Simulation summary

With r2SCAN+rVV10, we obtain for K2CuAs (space group Cmcm) an occupation n_3p per K atom of 6.0, a normalized first moment of the occupied K 3p projected density of states about the VBM of -14.82 eV, an occupation n_3d per Cu atom of 9.8, a normalized first moment of the occupied Cu 3d projected density of states about the VBM of -2.01 eV, an occupation n_4s per As atom of 1.7 and a normalized first moment of the occupied As 4s projected density of states about the VBM of -9.88 eV.

Calculations on ScNi₂In₂ (space group P3̄m1, No. 164) with r²SCAN yield an occupation n_5p per In atom of 2.4 and an occupied In 5p band center relative to the Fermi level of -3.06 eV.